Computed values

Compound; Symmetry; System; Method; Remark; Result
monoclinic SrMg₅Ge₂O; Cm; -; DFT-PBEsol; -; volume 20 Å³/atom
Ba2ZnMoO6; Fm-3m; -; DFT-r2SCAN; -; "depth of the self-trapped electron's level 1.18 eV; electron self-trapping energy 0.36 eV"
BaMnAs; P4/nmm; -; DFT (LDA); -; magnetic moment 0.6 μB/atom
ZrTe4; P4/mcc; -; DFT-r2SCAN; -; "shear modulus 23 GPa; Young's modulus 54 GPa"
rhombohedral Mg₂Be₃STe₄; R3m; -; PET-OMat-S (machine-learned potential); -; "elastic constant C44 15.02 GPa; Poisson's ratio (Hill average) 0.368; longitudinal speed of sound in a polycrystal 3.938 km/s; transverse speed of sound in a polycrystal 1.801 km/s; elastic Debye temperature 205.8 K"
κ-Ga2O3; Pna21; neutral O vacancy, site 4a at 0.02 0.17 0.14, O-rich; DFT-r2SCAN; -; "unrelaxed formation energy 5.11 eV; change of net moment 0.0 μB"
monoclinic Tl₂UO₂S₂; C2/m; -; r2SCAN+rVV10 shifted to the HSE06 gap; -; "refractive index at long wavelengths 2.49; electronic permittivity 6.22; refractive index at 589 nm 2.79; birefringence at long wavelengths 0.158; birefringence at 589 nm 0.338; onset of direct absorption at 1 per μm 2.22 eV"
ZrTa3Ge2; Fmm2; -; PET-OMAD-S (machine-learned potential); without LO-TO splitting; highest zone-center phonon 296 cm-1